Y5Si3 (P63/mcm)
functional: r2SCAN+D3
lattice constant a: 8.419 Å
lattice constant c: 6.354 Å
measured: a = 8.42 Å

ScRh2Ni (P4/mmm)
functional: r2SCAN
density of states within about 0.2 eV of the Fermi level: 1.001 states/eV per atom
mean Fermi velocity: 3.575 10⁵ m/s
Drude plasma energy (mean over directions): 5.532 eV
Drude plasma energy (in the basal plane): 5.514 eV
Drude plasma energy (along c): 5.568 eV
resistivity times mean free path, ρλ (mean over directions): 7.036 10⁻¹⁶ Ω m²

Pr3Si2S8I (No. 15)
functional: r2SCAN
mean phonon frequency (Pr): 101 cm-1
mean phonon frequency (Si): 403 cm-1
mean phonon frequency (S): 249 cm-1
mean phonon frequency (I): 70 cm-1

Ba2IrCu (No. 160)
functional: r2SCAN+rVV10
volume: 34 Å³ per atom

SrPdAg4 (No. 187)
functional: r2SCAN
lowest optical phonon at the zone centre (negative if imaginary): 57.16 cm⁻¹

MgZnF4 (No. 30), T/K = 300
functional: r2SCAN
median free path (heat carriers): 23 nm
median speed (heat carriers): 3.0 km/s
median lifetime (heat carriers): 6.7 ps

ScZr2Ag (No. 99)
functional: r2SCAN
magnetic moment: 0.0 μB per atom

V5Fe4Zn (No. 123)
functional: r2SCAN
volume: 13 Å³ per atom

GaAlSb2 (I-42d), interstitial H, in the growth that favours it most
functional: r2SCAN+rVV10 with HSE06 band edges
formation energy with Fermi level at valence band top (charge +1): 1.53 eV
formation energy with Fermi level at valence band top (charge -1): 2.29 eV

Ni5O6 (No. 12)
functional: r2SCAN
formation energy: -1.1 eV per atom

Sr3SbBO3 (No. 194), O vacancy
functional: HSE06
transition level above valence band (+2/+1): 0.56 eV
transition level below conduction band (+2/+1): 2.36 eV
transition level above valence band (+1/0): 1.00 eV
transition level below conduction band (+1/0): 1.93 eV

Y10Ga3Bi3 (No. 189), neutral Y vacancy (next to 2 Bi, 3 Ga and 10 Y), 32 atoms per supercell
functional: r2SCAN+SOC
density of states within about 0.4 eV of the Fermi level: 0.753 states/eV per atom